DFT-HSE06 gives B at the Al position (B_Al) in α-Al2O3 [R-3c, No. 167] (remark: further charges may be stable) a transition level above valence band (+3/+2) of 0.22 eV, a transition level below conduction band (+3/+2) of 7.88 eV, a transition level above valence band (+2/+1) of 0.32 eV, a transition level below conduction band (+2/+1) of 7.78 eV, a transition level above valence band (+1/0) of 0.96 eV and a transition level below conduction band (+1/0) of 7.14 eV.
DFT-r2SCAN predicts that LiCeNp2Se4 [P2/m] has a nearest neighbours (Li–Se) of 2.90 Å, a nearest neighbours (Np–Se) of 2.94 Å and a nearest neighbours (Ce–Se) of 2.98 Å.
HSE03 gives Pd2LaMg2 [I4/mmm, No. 139] a density of states within about 0.2 eV of the Fermi level of 0.433 states/eV per atom.
DFT-r2SCAN predicts that SnSc4C2Sb [P-6m2, No. 187] has an interband ε2 (3 eV) of 9.5 and an interband ε2 (5 eV) of 7.6.